DFT results

formula, method, remark, result
I4/mcm BaTe2(101) on P4/nmm Ba2OTe(001), r2SCAN+rVV10, -, work of separation per unit area 0.451 J/m^2; shortest nearest-neighbor distance across the interface 2.82 Å; interface dipole barrier 1.05 eV
cubic silver(110)/orthorhombic bismuth indate (100) junction, r2SCAN+rVV10, this method failed a lab check: work of separation, work of separation per unit area 0.967 J/m^2